ilmenite nickel titanate by r2SCAN+U -> bulk modulus K 201 GPa